Simulation summary

r²SCAN gives La3CuGeSe7 [P63] a powder SHG coefficient of 14.6 pm/V, a largest second-harmonic generation d coefficient for all-parallel polarisations of 15.7 pm/V and a Miller δ of 0.043 pm/V.